Calculated properties

According to r²SCAN+rVV10, MgIn5Te8 (C2) has a Poisson's ratio ν of 0.35, a ρ of 5.34 g/cm3, a bulk modulus B of 19.1 GPa and a universal anisotropy of 1.0.